Simulation summary

According to r²SCAN+rVV10, a film of tetragonal HfO$_{2}$(001) on tetragonal BaTe$_{3}$(001) has a work of separation of 0.41 J/m², a shortest distance across of 2.65 Å and an interface dipole of 0.62 eV.

At the r²SCAN+rVV10 level, P63/mmc Nb2GaC(0001) on Fm-3m ZrO2(111) (remark: this method failed a lab check: work of separation) shows a work of separation of 2.06 J/m².

At the r²SCAN+rVV10 level, a film of orthorhombic PtGeSe(010) on cubic RuSe$_{2}$(100) shows a work of separation of 2.18 J/m², a shortest distance across of 2.49 Å and an interface dipole of 0.77 eV.

At the r²SCAN+rVV10 level, a film of hexagonal MoS$_{2}$(0001) on orthorhombic BaSiN$_{2}$(010) shows a work of separation of 0.56 J/m², a shortest distance across of 3.35 Å and an interface dipole of 2.73 eV.

According to r²SCAN+rVV10, a film of rhombohedral B$_{13}$C$_{2}$(01-12) on tetragonal MnIr(112) has a work of separation of 4.99 J/m², a shortest distance across of 2.03 Å and a contact potential of 0.83 eV.

At the r²SCAN+rVV10 level, a film of orthorhombic LaScO$_{3}$(100) on rhombohedral BaTiO$_{3}$(11-20) shows a work of separation of 2.77 J/m², a shortest distance across of 2.00 Å and an interface dipole of -0.06 eV.

According to r²SCAN+rVV10, a film of cubic ZnSe(100) on hexagonal WSe$_{2}$(0001), coincidence cell 2 has a work of separation of 0.318 J/m², a shortest distance across of 2.91 Å and an interface dipole of 0.503 eV.

At the r²SCAN+rVV10 level, Nb(110)/TiC(001) (rock salt structure) shows a work of separation of 3.83 J/m², a work of adhesion (at most twice the metal's surface energy) of 3.83 J/m², a contact angle of 57 degrees and a spacing of 1.52 Å.

At the r²SCAN+rVV10 level, a film of tetragonal Ba$_{4}$Sb$_{2}$O(001) on tetragonal Cu$_{2}$ZnSnS$_{4}$(001), coincidence cell 2 shows a work of separation of 1.60 J/m², a shortest distance across of 2.51 Å and an interface dipole of -0.669 eV.

According to r²SCAN+rVV10, a film of cubic Ni$_{3}$Si(110) on cubic Sc$_{2}$O$_{3}$(110) (remark: this method failed a lab check: work of separation) has a work of separation of 2.39 J/m².

At the r²SCAN+rVV10 level, a film of cubic CaO(100) on cubic Ge(111) shows a work of separation of 0.782 J/m², a shortest distance across of 1.93 Å and an interface dipole of -2.96 eV.

At the r²SCAN+rVV10 level, a film of cubic NaF(100) on hexagonal MoS$_{2}$(0001) shows a work of separation of 0.254 J/m², a shortest distance across of 3.12 Å and an interface dipole of -0.121 eV.